r2SCAN gives Ag2PtCa5 (Pbam) a colour parameter L* of 84, an a* of 1, a CIE b* of 9 and a CIELAB chroma of 9.
r2SCAN predicts that SnCo (Pm-3m) has a mean atomic volume of 15.4 Å^3/atom.
r²SCAN+rVV10 predicts that PtC10N2H8Cl4 (P-1) has an avg. Bader charge (N) of -1.27 e, an avg. Bader charge (H) of 0.12 e, an avg. Bader charge (Pt) of 0.70 e, an avg. Bader charge (C) of 0.23 e and an avg. Bader charge (Cl) of -0.37 e.
r²SCAN+U and HSE06 gives CrYGeO5 (Pbam) a strongest IR peak position of 478 cm-1, an integrated IR intensity (strongest peak) of 866 km/mol, an IR intensity summed over all modes of 6039 km/mol and a highest polar LO phonon frequency of 880 cm-1.